{"compound": "CdZnTe2", "space_group": "P-4m2", "system": "In(Cd)", "method": "r²SCAN+rVV10 with HSE06 band edges", "number of unpaired electrons per defect of charge +1": 0.00, "number of unpaired electrons per defect of charge 0": 1, "number of unpaired electrons per defect of charge -1": 0.00}
{"compound": "argyrodite (Ag8GeS6)", "system": "S(Ge)", "method": "r²SCAN with HSE06 band edges", "remark": "further charges may be stable", "number of unpaired electrons per defect of charge +2": 0.00, "number of unpaired electrons per defect of charge +1": 1, "number of unpaired electrons per defect of charge 0": 0.00}
{"compound": "BaSbO2Cl", "space_group": "Cmcm", "system": "N(O)", "method": "r²SCAN with HSE06 band edges", "remark": "further charges may be stable", "number of unpaired electrons per defect of charge 0": 1, "number of unpaired electrons per defect of charge -1": 0.00}
{"compound": "K3(SeO4)F", "space_group": "I4/mcm", "system": "v(O)", "method": "r²SCAN with HSE06 band edges", "remark": "further charges may be stable", "number of unpaired electrons per defect of charge +1": 1, "number of unpaired electrons per defect of charge 0": 0.00}
{"compound": "Ba2TiS4", "space_group": "Pnma", "system": "Ta on Ti's site", "method": "r²SCAN+rVV10 with HSE06 band edges", "remark": "further charges may be stable", "number of unpaired electrons per defect of charge +1": 0.00, "number of unpaired electrons per defect of charge 0": 1}
{"compound": "lapieite (CuNiSbS3)", "system": "v(Sb)", "method": "r²SCAN with HSE06 band edges", "number of unpaired electrons per defect of charge +1": 0.00, "number of unpaired electrons per defect of charge -1": 0.00, "number of unpaired electrons per defect of charge -2": 1, "number of unpaired electrons per defect of charge -3": 0.00}
{"compound": "Ca2BiVO6", "space_group": "Cmc21", "system": "Pb(Bi)", "method": "r²SCAN with HSE06 band edges", "number of unpaired electrons per defect of charge +1": 0.00, "number of unpaired electrons per defect of charge 0": 1, "number of unpaired electrons per defect of charge -1": 0.00}
{"compound": "Mg5(BO3)3F", "space_group": "Pnma", "system": "N(O), 8d site (0.05, 0.55, 0.74)", "method": "r²SCAN with HSE06 band edges", "number of unpaired electrons per defect of charge 0": 1, "number of unpaired electrons per defect of charge -1": 0.00}
{"compound": "Na4GeO4 (sodium orthogermanate)", "space_group": "P-1", "system": "Cl(O), 2i position, fractional coordinates 0.35, 0.85, 0.93", "method": "r²SCAN with HSE06 band edges", "number of unpaired electrons per defect of charge +1": 0.00, "number of unpaired electrons per defect of charge 0": 1, "number of unpaired electrons per defect of charge -1": 0.00}
{"compound": "Mg2SnS4", "space_group": "Pnma", "system": "Mg on Sn's site", "method": "r²SCAN with HSE06 band edges", "remark": "further charges may be stable", "number of unpaired electrons per defect of charge +3": 1, "number of unpaired electrons per defect of charge +2": 0.00, "number of unpaired electrons per defect of charge -1": 1, "number of unpaired electrons per defect of charge -2": 0.00}
{"compound": "HgCd2O3", "space_group": "R-3m", "system": "O(i)", "method": "r²SCAN with HSE06 band edges", "number of unpaired electrons per defect of charge +1": 1, "number of unpaired electrons per defect of charge 0": 0.00}
{"compound": "M'-lutetium tantalate", "system": "N(O), on the 4g position, fractional coordinates 0.27, 0.43, -0.0", "method": "r²SCAN with HSE06 band edges", "remark": "further charges may be stable", "number of unpaired electrons per defect of charge +3": 0.00, "number of unpaired electrons per defect of charge +2": 1, "number of unpaired electrons per defect of charge 0": 1, "number of unpaired electrons per defect of charge -1": 0.00}
{"compound": "BaSb2O6", "space_group": "P-31m", "system": "interstitial Sb", "method": "r²SCAN with HSE06 band edges", "remark": "further charges may be stable", "number of unpaired electrons per defect of charge +5": 0.00, "number of unpaired electrons per defect of charge +3": 0.00, "number of unpaired electrons per defect of charge +2": 1, "number of unpaired electrons per defect of charge +1": 0.00}
{"compound": "LaHPo", "space_group": "P-6m2", "system": "interstitial La", "method": "r²SCAN with HSE06 band edges", "remark": "further charges may be stable", "number of unpaired electrons per defect of charge +3": 0.00, "number of unpaired electrons per defect of charge +2": 1}
{"compound": "Hf2N2S", "space_group": "Immm", "system": "S(N)", "method": "r²SCAN with HSE06 band edges", "number of unpaired electrons per defect of charge +1": 0.00, "number of unpaired electrons per defect of charge 0": 1, "number of unpaired electrons per defect of charge -1": 2, "number of unpaired electrons per defect of charge -2": 1, "number of unpaired electrons per defect of charge -3": 0.00}
{"compound": "AgBiCr2O8", "space_group": "I-4", "system": "O(i)", "method": "r²SCAN with HSE06 band edges", "remark": "By its imaginary polar vibration the perfect crystal would distort at 0 K, and these numbers are for the undistorted form", "number of unpaired electrons per defect of charge 0": 0.00, "number of unpaired electrons per defect of charge -2": 0.00}
{"compound": "BaAl(BO3)F2 (BABF)", "space_group": "P-62c", "system": "Be(B)", "method": "r²SCAN with HSE06 band edges", "remark": "further charges may be stable", "number of unpaired electrons per defect of charge 0": 1, "number of unpaired electrons per defect of charge -1": 0.00}
{"compound": "Mg2GeS4", "space_group": "Pnma", "system": "Sb(Ge)", "method": "r²SCAN with HSE06 band edges", "number of unpaired electrons per defect of charge +1": 0.00, "number of unpaired electrons per defect of charge 0": 1, "number of unpaired electrons per defect of charge -1": 0.00}
{"compound": "CdInPS", "space_group": "R3m", "system": "v(P)", "method": "r²SCAN+rVV10 with HSE06 band edges", "remark": "further charges may be stable", "number of unpaired electrons per defect of charge +3": 0.00, "number of unpaired electrons per defect of charge +1": 0.00, "number of unpaired electrons per defect of charge 0": 1, "number of unpaired electrons per defect of charge -1": 0.00}
{"compound": "La3ZnGaSe7", "space_group": "P63", "system": "Ga(Zn)", "method": "r²SCAN+rVV10 with HSE06 band edges", "number of unpaired electrons per defect of charge +1": 0.00, "number of unpaired electrons per defect of charge 0": 1, "number of unpaired electrons per defect of charge -1": 0.00}
{"compound": "cuprite (copper(I) oxide)", "system": "Cd(Cu)", "method": "r²SCAN with HSE06 band edges", "number of unpaired electrons per defect of charge +1": 0.00, "number of unpaired electrons per defect of charge 0": 1, "number of unpaired electrons per defect of charge -1": 0.00}
{"compound": "LiAsF6 (lithium hexafluoroarsenate)", "space_group": "R-3", "system": "H(i)", "method": "r²SCAN with HSE06 band edges", "number of unpaired electrons per defect of charge +1": 0.00, "number of unpaired electrons per defect of charge 0": 1, "number of unpaired electrons per defect of charge -1": 0.00}
{"compound": "spinel zinc gallate", "space_group": "Fd-3m", "system": "Li(Zn)", "method": "r²SCAN with HSE06 band edges", "number of unpaired electrons per defect of charge +1": 0.00, "number of unpaired electrons per defect of charge 0": 1, "number of unpaired electrons per defect of charge -1": 0.00}
{"compound": "NaCl-type barium selenide", "system": "N(Se)", "method": "r²SCAN+rVV10 with HSE06 band edges", "number of unpaired electrons per defect of charge +2": 1, "number of unpaired electrons per defect of charge +1": 0.00, "number of unpaired electrons per defect of charge 0": 1, "number of unpaired electrons per defect of charge -1": 0.00}